rock salt magnesium monosulfide; HSE06; cell length a 5.199 angstrom; vs expt.: a = 5.19 Å (cF8)
ZrNb2Mo in Cmmm; PBEsol (remark: doubtful: the k-mesh, or the interpolation on it, may be too coarse); cell length a 4.560 angstrom; b lattice parameter 4.561 angstrom
orthorhombic LaScPt$_2$Zn in F222; PBEsol; cell length a 5.721 angstrom; b lattice parameter 5.731 angstrom; lattice constant c 12.36 angstrom; ρ$_{calc}$ 10.48 g/cm3; average nearest-neighbor distance 2.767 angstrom; average distance from La to its 8 nearest neighbors 3.167 angstrom
Ti2CS in P63/mmc; rVV10; cell length a 3.228 angstrom; lattice constant c 11.317 angstrom; vs expt.: a = 3.209, c = 11.21 Å (Ti4C2S2 type, 298 K)